DFT results

MgFe4TiO8 in C2/m | r²SCAN+U | volume of the unit cell (28 atoms): 301.3 Å³